Computed values

formula	symmetry	functional	result
Ag3ZnCr8Se16	R3m	r²SCAN	EFG tensor eigenvalue V_zz for Zn 0.14 ×10²¹ V/m²; (V_xx − V_yy)/V_zz at the Zn site 0.00; Zn quadrupolar coupling constant C_Q (absolute value) 0.423 MHz; highest ν_NQR(Zn) 0.127 MHz
Ca2CoReO6	P21/c	r²SCAN+U	EFG tensor eigenvalue V_zz for Ca -2.33 ×10²¹ V/m²; (V_xx − V_yy)/V_zz at the Ca site 0.58; Ca quadrupolar coupling constant C_Q (absolute value) 2.30 MHz; highest ν_NQR(Ca) 0.476 MHz; EFG tensor eigenvalue V_zz for Co -9.42 ×10²¹ V/m²; (V_xx − V_yy)/V_zz at the Co site 0.75
hexagonal Cs₃OAt	P6₃/mmc	r²SCAN+rVV10	EFG tensor eigenvalue V_zz for Cs 9.11 ×10²¹ V/m²; (V_xx − V_yy)/V_zz at the Cs site 0.22; Cs quadrupolar coupling constant C_Q (absolute value) 0.755 MHz; highest ν_NQR(Cs) 0.161 MHz; EFG tensor eigenvalue V_zz for O -1.34 ×10²¹ V/m²; (V_xx − V_yy)/V_zz at the O site 0.00
tetragonal InCo₂Nb₂Sb	I4̄2d	r²SCAN	EFG tensor eigenvalue V_zz for Nb 2.09 ×10²¹ V/m²; (V_xx − V_yy)/V_zz at the Nb site 0.89; Nb quadrupolar coupling constant C_Q (absolute value) 16.1 MHz; highest ν_NQR(Nb) 2.51 MHz; EFG tensor eigenvalue V_zz for Co 1.25 ×10²¹ V/m²; (V_xx − V_yy)/V_zz at the Co site 0.74
ScFe6P4	P-6m2	r²SCAN	EFG tensor eigenvalue V_zz for Sc -1.63 ×10²¹ V/m²; (V_xx − V_yy)/V_zz at the Sc site 0.06; Sc quadrupolar coupling constant C_Q (absolute value) 8.67 MHz; highest ν_NQR(Sc) 1.86 MHz
orthorhombic NbURbO₆	Imma	r²SCAN	EFG tensor eigenvalue V_zz for Rb -0.73 ×10²¹ V/m²; (V_xx − V_yy)/V_zz at the Rb site 0.38; Rb quadrupolar coupling constant C_Q (absolute value) 2.35 MHz; highest ν_NQR(Rb) 1.20 MHz; EFG tensor eigenvalue V_zz for U 8.35 ×10²¹ V/m²; (V_xx − V_yy)/V_zz at the U site 0.28
elpasolite YbKCs₂F₆	-	r²SCAN	EFG tensor eigenvalue V_zz for Cs 0.069 ×10²¹ V/m²; (V_xx − V_yy)/V_zz at the Cs site 0.00; Cs quadrupolar coupling constant C_Q (absolute value) 0.0057 MHz; highest ν_NQR(Cs) 0.0012 MHz; EFG tensor eigenvalue V_zz for K -0.124 ×10²¹ V/m²; (V_xx − V_yy)/V_zz at the K site 0.00
monoclinic Pu₂Tl₂TeSe₆	C2/m	r²SCAN+rVV10	EFG tensor eigenvalue V_zz for Tl -5.42 ×10²¹ V/m²; (V_xx − V_yy)/V_zz at the Tl site 0.54; EFG tensor eigenvalue V_zz for Te -6.85 ×10²¹ V/m²; (V_xx − V_yy)/V_zz at the Te site 0.51
monoclinic C₂H₂F₃KO₄S	P2₁/c	r²SCAN+rVV10	EFG tensor eigenvalue V_zz for K -1.41 ×10²¹ V/m²; (V_xx − V_yy)/V_zz at the K site 0.73; K quadrupolar coupling constant C_Q (absolute value) 2.06 MHz; highest ν_NQR(K) 1.12 MHz; EFG tensor eigenvalue V_zz for S 6.30 ×10²¹ V/m²; (V_xx − V_yy)/V_zz at the S site 0.13
La2MgPd3Ga4	P-4m2	r²SCAN	EFG tensor eigenvalue V_zz for La 8.03 ×10²¹ V/m²; (V_xx − V_yy)/V_zz at the La site 0.14; La quadrupolar coupling constant C_Q (absolute value) 40.0 MHz; highest ν_NQR(La) 8.55 MHz; EFG tensor eigenvalue V_zz for Mg -0.44 ×10²¹ V/m²; (V_xx − V_yy)/V_zz at the Mg site 0.00
Ca2Bi3	Immm	r²SCAN+rVV10	EFG tensor eigenvalue V_zz for Ca 1.08 ×10²¹ V/m²; (V_xx − V_yy)/V_zz at the Ca site 0.18; Ca quadrupolar coupling constant C_Q (absolute value) 1.06 MHz; highest ν_NQR(Ca) 0.227 MHz
tephroite (dimanganese silicate)	-	r²SCAN+U	EFG tensor eigenvalue V_zz for Si 1.62 ×10²¹ V/m²; (V_xx − V_yy)/V_zz at the Si site 0.98
trigonal CaRbSbBr₆	P312	r²SCAN+rVV10	EFG tensor eigenvalue V_zz for Br 21.8 ×10²¹ V/m²; (V_xx − V_yy)/V_zz at the Br site 0.38; Br quadrupolar coupling constant C_Q (absolute value) 163 MHz; highest ν_NQR(Br) 83.4 MHz
Sr3PaO6	R-3	r²SCAN	EFG tensor eigenvalue V_zz for Sr -4.16 ×10²¹ V/m²; (V_xx − V_yy)/V_zz at the Sr site 0.02; Sr quadrupolar coupling constant C_Q (absolute value) 30.7 MHz; highest ν_NQR(Sr) 5.12 MHz
aluminogermanate sodalite Al₃Na₄Ge₃O₁₂I	-	r²SCAN	EFG tensor eigenvalue V_zz for O 9.20 ×10²¹ V/m²; (V_xx − V_yy)/V_zz at the O site 0.25; O quadrupolar coupling constant C_Q (absolute value) 5.70 MHz; highest ν_NQR(O) 1.69 MHz; EFG tensor eigenvalue V_zz for I 0.00 ×10²¹ V/m²
monoclinic Cu₃Ca₂SrBaTlO₉	Pm	r²SCAN	EFG tensor eigenvalue V_zz for Sr -4.47 ×10²¹ V/m²; (V_xx − V_yy)/V_zz at the Sr site 0.02; Sr quadrupolar coupling constant C_Q (absolute value) 33.0 MHz; highest ν_NQR(Sr) 5.50 MHz
K2TiF6	P-3m1	r²SCAN	EFG tensor eigenvalue V_zz for K -0.153 ×10²¹ V/m²; (V_xx − V_yy)/V_zz at the K site 0.00; K quadrupolar coupling constant C_Q (absolute value) 0.222 MHz; highest ν_NQR(K) 0.111 MHz; EFG tensor eigenvalue V_zz for Ti 1.30 ×10²¹ V/m²; (V_xx − V_yy)/V_zz at the Ti site 0.00
tetragonal TaTi₄C₄	I4/m	r²SCAN	EFG tensor eigenvalue V_zz for Ti 2.44 ×10²¹ V/m²; (V_xx − V_yy)/V_zz at the Ti site 0.38; Ti quadrupolar coupling constant C_Q (absolute value) 14.6 MHz; highest ν_NQR(Ti) 3.08 MHz; EFG tensor eigenvalue V_zz for Ta 63.4 ×10²¹ V/m²; (V_xx − V_yy)/V_zz at the Ta site 0.00
tetragonal PbLi₂Cl₄	I4̄2d	r²SCAN	EFG tensor eigenvalue V_zz for Cl 4.53 ×10²¹ V/m²; (V_xx − V_yy)/V_zz at the Cl site 0.40; Cl quadrupolar coupling constant C_Q (absolute value) 8.94 MHz; highest ν_NQR(Cl) 4.59 MHz
tetragonal Al₃Pt₁₂Fe	P4/mmm	r²SCAN	EFG tensor eigenvalue V_zz for Fe -0.77 ×10²¹ V/m²; (V_xx − V_yy)/V_zz at the Fe site 0.27
corundum-type Mg4Ta2O9	P-3c1	r²SCAN	EFG tensor eigenvalue V_zz for Ta 16.0 ×10²¹ V/m²; (V_xx − V_yy)/V_zz at the Ta site 0.00; Ta quadrupolar coupling constant C_Q (absolute value) 1225 MHz; highest ν_NQR(Ta) 263 MHz
monoclinic La₂Ba₃Ge₄	P2₁/c	r²SCAN	EFG tensor eigenvalue V_zz for La -8.30 ×10²¹ V/m²; (V_xx − V_yy)/V_zz at the La site 0.13; La quadrupolar coupling constant C_Q (absolute value) 41.3 MHz; highest ν_NQR(La) 8.84 MHz
triclinic Bi₂SnIn₇	P1̄	r²SCAN+rVV10	EFG tensor eigenvalue V_zz for Sn -6.46 ×10²¹ V/m²; (V_xx − V_yy)/V_zz at the Sn site 0.74; EFG tensor eigenvalue V_zz for Bi -24.3 ×10²¹ V/m²; (V_xx − V_yy)/V_zz at the Bi site 0.58; Bi quadrupolar coupling constant C_Q (absolute value) 247 MHz; highest ν_NQR(Bi) 40.1 MHz
orthorhombic Mo₂WTa	Immm	r²SCAN	EFG tensor eigenvalue V_zz for Ta 4.95 ×10²¹ V/m²; (V_xx − V_yy)/V_zz at the Ta site 0.05; Ta quadrupolar coupling constant C_Q (absolute value) 380 MHz; highest ν_NQR(Ta) 81.3 MHz; EFG tensor eigenvalue V_zz for W -2.62 ×10²¹ V/m²; (V_xx − V_yy)/V_zz at the W site 0.83